GaLa$_3$P$_4$ (space group P2$_1$/m) by PET-MAD, harmonic, at constant volume, on a structure that the potential relaxed and DFT didn't → harmonic heat capacity at 298 K by a learned potential 186.4 J/(mol K)
Sc3Te2Se2 (space group C2/m) by r²SCAN+rVV10 → energy above hull 15 meV/atom, cohesive energy 5.00 eV/atom, states at Fermi level 0.32 per eV per atom, unenhanced Sommerfeld coefficient 5.39 mJ/(mol K²), density 5.19 g/cm³, formation energy with spin-orbit coupling -1.697 eV/atom
Nb$_4$SiC$_2$S (space group P$\bar{6}$m2) by DFT-r2SCAN → energy above hull 65 meV/atom, cohesive energy 6.84 eV/atom, states at Fermi level 0.42 per eV per atom, unenhanced Sommerfeld coefficient 7.92 mJ/(mol K²), density 6.83 g/cm³
TlTi$_6$Sb (space group Pm$\bar{3}$) by r²SCAN+DMFT at 600 K with a fixed double counting → magnetic ions' share of the states at the poorer edge of the gap by DMFT, taken as 0 if there is no gap or a wide band sets it 0.00 %, electronic heat capacity coefficient by DMFT 37.68 mJ/(mol K²)
Pd$_2$SbTe$_2$ (space group C2/m) by DFT-r2SCAN → energy above hull 111 meV/atom, cohesive energy 3.33 eV/atom, states at Fermi level 0.48 per eV per atom, unenhanced Sommerfeld coefficient 5.60 mJ/(mol K²), density 8.46 g/cm³, formation energy with spin-orbit coupling -0.263 eV/atom
MgTlF$_3$ fluoroperovskite by r²SCAN, harmonic, at constant volume → harmonic heat capacity at 298 K by r2SCAN 111.0 J/(mol K)
PuAg$_3$Br$_2$F$_6$ (space group C2/m) by DFT-r2SCAN → energy above hull 67 meV/atom, cohesive energy 3.70 eV/atom, states at Fermi level 0.71 per eV per atom, unenhanced Sommerfeld coefficient 20.2 mJ/(mol K²), density 5.89 g/cm³, formation energy with spin-orbit coupling -2.075 eV/atom
Pa$_2$H$_2$Te$_3$ (space group Immm) by DFT-r2SCAN → energy above hull 60 meV/atom, cohesive energy 4.31 eV/atom, states at Fermi level 0.15 per eV per atom, unenhanced Sommerfeld coefficient 2.52 mJ/(mol K²), density 8.75 g/cm³, formation energy with spin-orbit coupling -0.849 eV/atom
Sc3Co2Pt (space group P4/mmm) by DFT-r2SCAN → energy above hull 13 meV/atom, cohesive energy 5.20 eV/atom, states at Fermi level 0.34 per eV per atom, unenhanced Sommerfeld coefficient 4.80 mJ/(mol K²), density 7.60 g/cm³, formation energy with spin-orbit coupling -0.658 eV/atom
Os$_2$ScK$_3$O$_9$ (space group P$\bar{3}$m1) by DFT-r2SCAN → energy above hull 0.0 meV/atom, cohesive energy 5.14 eV/atom, states at Fermi level 0.26 per eV per atom, unenhanced Sommerfeld coefficient 9.3 mJ/(mol K²), density 6.20 g/cm³, formation energy with spin-orbit coupling -1.920 eV/atom
TaCuAg$_2$Te$_4$ (space group P$\bar{4}$2m) by r²SCAN+rVV10 → isochoric heat capacity (50 K) 91.2 J/(mol K), isochoric heat capacity (100 K) 152.8 J/(mol K), isochoric heat capacity (200 K) 185.6 J/(mol K), isochoric heat capacity (298 K) 192.8 J/(mol K), isochoric heat capacity (600 K) 197.6 J/(mol K), isochoric heat capacity (1000 K) 199.2 J/(mol K)
K8Rh3O8 (space group C2/m) by DFT-r2SCAN → energy above hull 60 meV/atom, cohesive energy 3.61 eV/atom, states at Fermi level 0.64 per eV per atom, unenhanced Sommerfeld coefficient 28.7 mJ/(mol K²), density 3.15 g/cm³
UNSe (space group P4/nmm) by DFT-r2SCAN → energy above hull 0.0 meV/atom, cohesive energy 5.91 eV/atom, states at Fermi level 0.53 per eV per atom, unenhanced Sommerfeld coefficient 3.78 mJ/(mol K²), density 10.54 g/cm³, formation energy with spin-orbit coupling -1.702 eV/atom
Ba2CeAcSe4 (space group P2/m) by r²SCAN+rVV10 → energy above hull 20 meV/atom, cohesive energy 5.19 eV/atom, states at Fermi level 0.59 per eV per atom, unenhanced Sommerfeld coefficient 11.04 mJ/(mol K²), density 6.18 g/cm³, formation energy with spin-orbit coupling -2.256 eV/atom
Cu$_2$MgNd$_2$ (space group P4/mbm) by DFT-r2SCAN → isochoric heat capacity (50 K) 58.5 J/(mol K), isochoric heat capacity (100 K) 98.5 J/(mol K), isochoric heat capacity (200 K) 117.0 J/(mol K), isochoric heat capacity (298 K) 121.0 J/(mol K), isochoric heat capacity (600 K) 124.0 J/(mol K), isochoric heat capacity (1000 K) 124.5 J/(mol K)
AuAs$_2$Te (space group P2/m) by DFT-r2SCAN → energy above hull 127 meV/atom, cohesive energy 2.79 eV/atom, states at Fermi level 0.40 per eV per atom, unenhanced Sommerfeld coefficient 3.72 mJ/(mol K²), density 8.71 g/cm³, formation energy with spin-orbit coupling 0.070 eV/atom
In$_2$Rh$_2$Ba (space group Fddd) by DFT-r2SCAN → energy above hull 10 meV/atom, cohesive energy 4.06 eV/atom, states at Fermi level 0.10 per eV per atom, unenhanced Sommerfeld coefficient 1.20 mJ/(mol K²), density 7.67 g/cm³
Rh5Co (space group P4/mmm) by PBEsol+DMFT → electronic heat capacity coefficient γ 36.654 mJ/(mol K²)
Sn$_2$SrAs$_2$ (space group R$\bar{3}$m) by r²SCAN+rVV10 → energy above hull 0.0 meV/atom, cohesive energy 3.65 eV/atom, states at Fermi level 0.017 per eV per atom, unenhanced Sommerfeld coefficient 0.20 mJ/(mol K²), density 5.73 g/cm³, formation energy with spin-orbit coupling -0.651 eV/atom
Pd$_2$Mg$_3$Ba$_2$ (space group C2/m) by DFT-r2SCAN → energy above hull 25 meV/atom, cohesive energy 2.92 eV/atom, states at Fermi level 0.51 per eV per atom, unenhanced Sommerfeld coefficient 8.40 mJ/(mol K²), density 4.86 g/cm³
PdBa$_5$I$_4$ (space group C2/m) by r²SCAN+rVV10 → energy above hull 8 meV/atom, cohesive energy 3.52 eV/atom, states at Fermi level 0.37 per eV per atom, unenhanced Sommerfeld coefficient 8.8 mJ/(mol K²), density 5.18 g/cm³, formation energy with spin-orbit coupling -1.371 eV/atom
CuGd$_2$O$_4$ (space group I4/mmm), -0.8% uniaxial strain along [100] by PBEsol+DMFT → electronic heat capacity coefficient γ 3.437 mJ/(mol K²)
Mn$_2$SrP$_4$ (space group I4/mmm) by DFT-r2SCAN → energy above hull 154 meV/atom, cohesive energy 3.72 eV/atom, states at Fermi level 0.33 per eV per atom, unenhanced Sommerfeld coefficient 5.46 mJ/(mol K²), density 4.24 g/cm³
GaCuIrBa (space group R3m) by DFT-r2SCAN → energy above hull 47 meV/atom, cohesive energy 4.35 eV/atom, states at Fermi level 0.54 per eV per atom, unenhanced Sommerfeld coefficient 5.08 mJ/(mol K²), density 8.39 g/cm³, formation energy with spin-orbit coupling -0.368 eV/atom
D022 Al$_3$Nb (space group I4/mmm) by r²SCAN, quasi-harmonic to first order, at constant pressure, with the electrons' part, if any → heat capacity at constant pressure at 300 K by r2SCAN 88.0 J/(mol K)
IrCoCaAs$_2$ (space group I$\bar{4}$m2) by DFT-r2SCAN → energy above hull 98 meV/atom, cohesive energy 4.54 eV/atom, states at Fermi level 0.35 per eV per atom, unenhanced Sommerfeld coefficient 4.15 mJ/(mol K²), density 8.29 g/cm³, formation energy with spin-orbit coupling -0.593 eV/atom
Ga$_3$CoY (space group Pm$\bar{3}$m) by DFT-r2SCAN → energy above hull 70 meV/atom, cohesive energy 3.94 eV/atom, states at Fermi level 0.34 per eV per atom, unenhanced Sommerfeld coefficient 3.95 mJ/(mol K²), density 7.13 g/cm³
Sn$_2$Se$_3$S (space group Pm) by r²SCAN+rVV10 → vibrational entropy (50 K) 28.8 J/(mol K), vibrational entropy (100 K) 79.8 J/(mol K), vibrational entropy (200 K) 162.0 J/(mol K), vibrational entropy (298 K) 216.6 J/(mol K), vibrational entropy (600 K) 318.6 J/(mol K), vibrational entropy (1000 K) 394.2 J/(mol K)
Zn$_8$Sr$_3$ (space group Immm) by DFT-r2SCAN → energy above hull 6 meV/atom, cohesive energy 1.80 eV/atom, states at Fermi level 0.61 per eV per atom, unenhanced Sommerfeld coefficient 15.9 mJ/(mol K²), density 5.20 g/cm³
MgTiCu4 (space group P4/mmm) by DFT-r2SCAN → energy above hull 72 meV/atom, cohesive energy 3.72 eV/atom, states at Fermi level 0.44 per eV per atom, unenhanced Sommerfeld coefficient 6.18 mJ/(mol K²), density 6.68 g/cm³
Sr$_3$B$_2$Se$_6$ (space group C2/c) by r²SCAN+rVV10 → vibrational entropy (50 K) 58 J/(mol K), vibrational entropy (100 K) 157 J/(mol K), vibrational entropy (200 K) 296 J/(mol K), vibrational entropy (298 K) 389 J/(mol K), vibrational entropy (600 K) 568 J/(mol K), vibrational entropy (1000 K) 704 J/(mol K)
Al$_6$CoGe$_2$ (space group P$\bar{6}$2m) by DFT-r2SCAN → energy above hull 65 meV/atom, cohesive energy 3.89 eV/atom, states at Fermi level 0.17 per eV per atom, unenhanced Sommerfeld coefficient 3.60 mJ/(mol K²), density 4.29 g/cm³